First-principles data

HSE06 run on wurtzite gallium(III) nitride in #186, carbon at the nitrogen position neighboring scandium at the gallium position finished: defect magnetic moment μ in the q = 0 state = 1 μB, defect magnetic moment μ in the q = -1 state = 0 μB
HSE06 run on quartz (silicon dioxide) in #154, carbon at the oxygen position neighboring gallium at the silicon position (remark: C_O–Ga_Si(+1) has rearranged away from the named sites; C_O–Ga_Si can rearrange into a lower defect) finished: defect magnetic moment μ in the q = +1 state = 0 μB
HSE06 run on monoclinic ZrO2 in P21/c, Al on Zr's site next to Sr on Zr's site finished: defect magnetic moment μ in the q = -3 state = 0 μB